DFT results

formula  symmetry  method  absorption cross section per particle volume (C_abs/V) for a small sphere immersed in water, 400 to 700 nm [μm²/μm³]  absorption cross section per particle volume (C_abs/V) for a small sphere immersed in water, 700 to 1350 nm [μm²/μm³]
Y2RhPt3Al4  P-4m2, No. 115  r2SCAN meta-GGA  24  5.7
Ag2Ga5  C2/m, No. 12  r2SCAN meta-GGA  7.2  1.9
TaVMn4  F-43m  r2SCAN meta-GGA  10  3.6
Ta5NbRu6  Immm  r2SCAN meta-GGA  7.8  3.4
Nb4AlC2  Cmcm, No. 63  r2SCAN meta-GGA  12  4.9
La2Ir3PtAl4  P-4m2  r2SCAN meta-GGA  14  5.8
In2Ga3  R-3m, No. 166  r2SCAN meta-GGA  4.7  1.5
Sc6Te3SeS2  C2/m, No. 12  r2SCAN meta-GGA  21  9.4
Sc2NiAg  P4/mmm, No. 123  r2SCAN meta-GGA  23  9.5
BaSrNiRh  R3m, No. 160  r2SCAN+rVV10  20  6.5
BaSrGa2Si2  P63/mmc, No. 194  r2SCAN meta-GGA  12  9.5
Sc3HfPt2  Pmc21, No. 26  r2SCAN meta-GGA  17  6.1
CaNiRhGa2  I-4m2  r2SCAN meta-GGA  21  6.0
TiWMoMn  F-43m, No. 216  r2SCAN meta-GGA  8.3  4.0
SrMg2RhGa  P4/mmm  r2SCAN meta-GGA  14  8.8
Ca2SnGe  P21/m, No. 11  r2SCAN meta-GGA  9.8  4.6
CrNi2Pd  P4/mmm, No. 123  r2SCAN meta-GGA  12  3.1
CuNiRhS4  Imma, No. 74  r2SCAN meta-GGA  12  5.6
Tl4SeS2  Cmcm, No. 63  r2SCAN+rVV10  9.8  4.0
Tl3AsPo3  R3m, No. 160  r2SCAN+rVV10  10  2.5
HfCrFe  Imma, No. 74  r2SCAN meta-GGA  11  3.5
Pd12InGa3  P4/mmm, No. 123  r2SCAN meta-GGA  14  4.6
CaNi  Pnma, No. 62  r2SCAN meta-GGA  19  7.0
Ru4Ga3Al  Pmmm  r2SCAN meta-GGA  23  5.1